Computed values

[r²SCAN+rVV10] ordered InAs0.75P0.25 (P-43m, #215): bulk modulus = 63 GPa
[r2SCAN] Au4Si (C222_1, #20): bulk modulus = 121 GPa
[r²SCAN+rVV10] NiSeCl (Pmmn, #59): bulk modulus = 37 GPa
[HSE06+D3] carbon disulphide (Cmce, #64), at 0.5 GPa: bulk modulus = 7 GPa
[r²SCAN+rVV10] half-Heusler LaPdBi: bulk modulus = 80 GPa
[r²SCAN+U] SrMo2(PO4)3 (P-1): bulk modulus = 56 GPa
[r2SCAN] IrSi3P2 (P1, #1): bulk modulus = 142 GPa
[PBEsol] MnCoPtNi (Pmmm): bulk modulus = 229 GPa
[r²SCAN+rVV10] CsScS2 (R-3m, #166): bulk modulus = 53 GPa
[PET-OMAD-S (machine-learned potential)] LaMo2Ge2C (P4/mmm, #123): bulk modulus = 142 GPa
[r2SCAN] Ti2MnAl (P4/mmm, #123): bulk modulus = 153 GPa
[PBEsol] ordered Cs0.5Na0.5MgP (P4mm, #99): bulk modulus = 24 GPa
[r2SCAN] Sr3GdRhO6 (R-3c, #167): bulk modulus = 117 GPa
[r2SCAN] PtAg4 (C2/m, #12): bulk modulus = 127 GPa
[SevenNet-0 (machine-learned potential)] silver dithionate (P2_1/m, #11) (remark: doubtful: it relaxed to a cell whose proportions differ from the given one's by over 8%): bulk modulus = 36 GPa
[r2SCAN] ZrMnCoP2 (I-4m2, #119): bulk modulus = 213 GPa
[HSE06] SrAuCuSi2 (I-4m2): bulk modulus = 91 GPa
[r2SCAN] Mn3Al10 (P6_3/mmc, #194): bulk modulus = 103 GPa
[HSE06] Cd2Al3InO8 (R-3m): bulk modulus = 177 GPa
[r²SCAN+rVV10] Pd(SO4)2 (C2/m, #12): bulk modulus = 22 GPa
[r2SCAN] Rh2B (Pnma, #62): bulk modulus = 229 GPa
[r2SCAN] Ba3Sr3In2Ga (P-62m, #189): bulk modulus = 19 GPa
[r²SCAN+U] FeSb3(PO4)6 (R3): bulk modulus = 71 GPa
[r2SCAN] A-site-ordered spinel CuInCr4S8: bulk modulus = 92 GPa
[r²SCAN+rVV10] C14H14MnN2O5S2 (C2/c, #15): bulk modulus = 18 GPa
[r2SCAN] YNb3O6 (P63/mcm): bulk modulus = 172 GPa
[rev-vdW-DF2] HfZr2S6 (P-31m, #162): bulk modulus = 38 GPa
[PBEsol] HgPbSe (P3m1, #156): bulk modulus = 24 GPa
[r2SCAN] barite-type rubidium perchlorate: bulk modulus = 18 GPa; vs lab value: bulk modulus = 17.1 GPa
[r2SCAN] Rh2SbTe (P-6m2, #187): bulk modulus = 144 GPa
[r2SCAN] Ca3NTe (Pm-3m, #221): bulk modulus = 55 GPa
[r2SCAN] Y6PdSe2S3 (C2/m, #12): bulk modulus = 84 GPa